At the DFT-r2SCAN level, K2BrCl [R-3m] shows a total spin moment of 0.00 μB per formula unit.
At the DFT-r2SCAN level, hexagonal TiAuZn4 [P6/mmm] shows a total spin moment of 0.00 μB per formula unit.
At the DFT-r2SCAN level, cubic Hf8Pd7BeSn8 [F-43m] shows a total spin moment of 0.00 μB per formula unit.